Within DFT (PBEsol), Ba2NbO6Sc in P4/mmm, No. 123 is found to have a volume of the unit cell (10 atoms) of 139.0 Å³. LaN2Sn3Y5 in Imm2, No. 44 was studied in DFT (r2SCAN), where its volume of the unit cell equals 567.1 Å³ and its number of formula units Z equals 2. Cd4O3Te in P-43m, No. 215 was studied in DFT (r2SCAN), where its volume of the unit cell (Z = 1) equals 158.8 Å³. Within DFT (r2SCAN), GeNTi2 in P63/mmc, No. 194 is found to have a volume of the unit cell (8 atoms) of 101.9 Å³ and a volume per atom of 12.74 Å³. GaMnRu2 in R-3m, No. 166 was studied in CHGNet 0.3.0 (machine-learned potential), where its volume of the unit cell (hexagonal axes, Z = 3) equals 162.5 Å³. Mo2GaC in P-6m2 was studied in DFT (r2SCAN), where its volume of the unit cell equals 52.08 Å³ and its number of formula units Z equals 1. Within DFT (r2SCAN), Y4Ni3Si in Pmm2 is found to have a volume of the unit cell (8 atoms) of 166.1 Å³. NaCd2InSe2S2 in Fmm2 was studied in DFT-LDA, where its volume of the unit cell equals 841.1 Å³ and its number of formula units Z equals 4. Be2Os in Fd-3m, No. 227 was studied in DFT (r2SCAN), where its volume of the unit cell (Z = 8) equals 229.4 Å³. Ag2CTi2 in R-3m, No. 166 was studied in DFT (PBEsol), where its volume of the unit cell (hexagonal axes, Z = 3) equals 215.9 Å³. B2PSb in P-4m2 was studied in DFT (PBEsol), where its volume of the unit cell equals 57.77 Å³ and its number of atoms in the cell equals 4. Within hybrid DFT (HSE06), HfNb3O6 in R-3 is found to have a volume of the unit cell (hexagonal axes, Z = 6) of 831.4 Å³ and a volume per atom of 13.86 Å³. Within SevenNet-0+D3(BJ) (machine-learned potential), Cs2MgCdAg2S4 in C222 is found to have a volume of the unit cell of 539.7 Å³, a number of atoms in the cell of 20 and a volume per atom of 26.99 Å³. CCaO2Sc2 in I4/mmm, No. 139 was studied in SevenNet-0 (machine-learned potential), where its volume of the unit cell (Z = 2) equals 183.9 Å³. Within MACE-MPA-0 (machine-learned potential), Ti5NbC3N3 in P3m1 is found to have a volume of the unit cell of 120.3 Å³, a number of atoms in the cell of 12 and a volume per atom of 10.03 Å³. Within DFT (r2SCAN), corundum-type Cr2O3 is found to have a volume of the unit cell (hexagonal axes, 30 atoms) of 288.9 Å³ and a volume per atom of 9.630 Å³. GaMoNb2 in P42/mmc, No. 131 was studied in DFT (r2SCAN), where its volume of the unit cell (8 atoms) equals 131.4 Å³. Within DFT (r2SCAN), Cl4Tl2Yb in I4/mmm, No. 139 is found to have a volume of the unit cell of 450.1 Å³ and a number of atoms in the cell of 14. C2H3As in Cmc21 was studied in HSE06+D3, where its volume of the unit cell (24 atoms) equals 365.1 Å³. Within DFT (r2SCAN), Cu3In9Se14 in P1, No. 1 is found to have a volume of the unit cell of 730.1 Å³, a number of atoms in the cell of 26 and a volume per atom of 28.08 Å³. Within DFT-LDA, zinc-blende AsGa in F-43m, No. 216 is found to have a volume of the unit cell (Z = 4) of 180.3 Å³. simple cubic Sn was studied in PBEsol+D3(BJ), where its volume of the unit cell equals 26.68 Å³ and its number of atoms in the cell equals 1. BiDyRh in P-62m, No. 189 was studied in DFT (r2SCAN), where its volume of the unit cell (9 atoms) equals 198.9 Å³. Within DFT (PBEsol), Hf3Ir2Ru4Ti3 in P4/mmm, No. 123 is found to have a volume of the unit cell of 186.6 Å³, a number of formula units Z of 1 and a volume per atom of 15.55 Å³. ScVAlAs in Pmn21 was studied in DFT (PBEsol), where its volume of the unit cell equals 130.3 Å³, its number of formula units Z equals 2 and its volume per atom equals 16.29 Å³. Within DFT (PBEsol), CaGa3Li in I-4m2, No. 119 is found to have a volume of the unit cell (Z = 2) of 190.0 Å³. Within DFT (r2SCAN), B27 SiTi is found to have a volume of the unit cell (Z = 4) of 117.9 Å³. rucklidgeite (Bi2PbTe4) in R-3m, No. 166 was studied in rev-vdW-DF2, where its volume of the unit cell (hexagonal axes) equals 727.2 Å³ and its number of formula units Z equals 3. Cl6Cs2Zr in P-3m1, No. 164 was studied in hybrid DFT (HSE06), where its volume of the unit cell (Z = 1) equals 296.7 Å³. Within hybrid DFT (HSE06), HfPd2Sr in P4/mmm, No. 123 is found to have a volume of the unit cell (4 atoms) of 87.99 Å³ and a volume per atom of 22.00 Å³. Within hybrid DFT (HSE06), Ti2NiPtGe2 in P-4m2 is found to have a volume of the unit cell (6 atoms) of 96.37 Å³ and a volume per atom of 16.06 Å³. B6P5Sb in P31m, No. 157 was studied in DFT (r2SCAN), where its volume of the unit cell (12 atoms) equals 150.9 Å³.